Compound; Space group; System; Theory; Remark; Result; experimental value
D019 trititanium aluminide; -; -; LDA; doubtful: it includes the strain energy of another functional's geometry; enthalpy of formation -0.27 eV atom⁻¹; formation enthalpy = -101.2 kJ/mol (from fcc Al and alpha-Ti)
rhombohedral gallium(II) sulfide (GaS); R3̄m, rhombohedral; (0001) face, outermost layer S, subsurface Ga, from the bulk band edges; r2SCAN+rVV10; -; E_vac − E_CBM 3.81 eV; -